## CsNaTe [P4/nmm]
r2SCAN+rVV10 results
cell volume V: 237.1 Å³
number of formula units Z: 2
volume per atom: 39.51 Å³

## PdNi2Co [R-3m]
DFT-r2SCAN results
cell volume V (hexagonal axes): 142.2 Å³
number of formula units Z: 3

## RbLi6TaO6 [R-3m]
DFT-r2SCAN results
cell volume V (hexagonal axes, Z = 3): 425.9 Å³

## GaIn2As3 [Imm2]
DFT (LDA) results
cell volume V: 307.0 Å³
number of formula units Z: 2

## In7P5Sb2 [R3m]
HISS results
cell volume V (hexagonal axes): 1159 Å³
number of atoms in the cell: 42

## WVSb4 [Cm]
DFT-r2SCAN results
cell volume V: 254.6 Å³
number of formula units Z: 2

## GaCaSi [Pmmm]
MACE-MPA-0 (machine-learned potential) results
cell volume V: 129.9 Å³
number of atoms in the cell: 6

## AlIn3P4 [P-43m]
DFT-PBEsol results
cell volume V: 192.1 Å³
number of formula units Z: 1